Calculated properties

Pt2CuAl4 in R-3m; DFT (r2SCAN); unit cell volume (hexagonal axes) 317.5 Å³; number of formula units Z 3
SSeZn2 in Pm; DFT (PBEsol); unit cell volume 332.5 Å³; number of formula units Z 4; volume per atom 20.78 Å³
AcCaZn2 in Fm-3m; DFT (r2SCAN); cell volume 438.1 Å³; number of formula units Z 4
orthorhombic Sb2Se3 in Pnma; r²SCAN+rVV10; cell volume V 555.8 Å³; number of formula units Z 4; volume per atom 27.79 Å³
Ag4Al3 in R3m; PET-OMAD-S (machine-learned potential); cell volume (hexagonal axes, Z = 3) 342.0 Å³
Na2CoAlO4 in C2/m; DFT (PBEsol); unit cell volume (16 atoms) 149.9 Å³
Cd2HgSe2S in P3m1; PET-OMat-S (machine-learned potential); unit cell volume (12 atoms) 346.9 Å³
Al3AsIn5PSb6 in Pm; DFT (PBEsol); volume of the unit cell 484.9 Å³; number of formula units Z 1
CdSeTe3Zn3 in Pmm2; DFT (PBEsol); cell volume V (8 atoms) 223.7 Å³; volume per atom 27.97 Å³
Cu2Se3Si in Cc; hybrid DFT (HSE06); unit-cell volume (Z = 8) 1009 Å³
B1 lead monoselenide; DFT (PBEsol); volume of the conventional unit cell (Z = 4) 226.7 Å³
L21 AlCu2Ti; DFT (PBEsol); conventional cell volume 211.7 Å³; number of atoms in the cell 16; volume per atom 13.23 Å³